Within PBEsol, ZrVS4 (Pc) is found to have a unit cell volume of 210.0 Å³ and a number of atoms in the cell of 12.